At the DFT (LDA) level, CaZnAsI [R-3m] shows a ΔH_f of -1.2 eV atom⁻¹.
According to BEEF-vdW, HfWN [P4/nmm] has a ΔH_f of -1.1 eV atom⁻¹.
According to DFT (LDA), KNaCa2Cl2Br4 [Amm2] has a ΔH_f of -2.3 eV atom⁻¹.
At the DFT-r2SCAN level, Zr4IrGa [P4/mcc] shows a ΔH_f of -0.6 eV atom⁻¹.
According to DFT-r2SCAN, LuY(PO4)2 [I-4m2] has a ΔH_f of -3.3 eV atom⁻¹.
At the BEEF-vdW level, NiAu4Ag [P4/mmm] shows a ΔH_f of 0.0 eV atom⁻¹.
At the DFT-r2SCAN level, Y2NiAlGe5 [Amm2] shows a ΔH_f of -0.6 eV atom⁻¹.
At the DFT-r2SCAN level, Fe3Co5 [Cmmm] shows a ΔH_f of -0.2 eV atom⁻¹.
According to DFT-r2SCAN, Ti5Ir [C2/m] has a ΔH_f of -0.4 eV atom⁻¹.
At the r²SCAN+U level, K3MoF7 [Cm] shows a ΔH_f of -3.0 eV atom⁻¹.
According to vdW-DF2, LiSrAl3N4 [P-1] has a ΔH_f of -1.3 eV atom⁻¹.
According to r²SCAN+rVV10, LiRuBr6 [C2/m] has a ΔH_f of -0.6 eV atom⁻¹.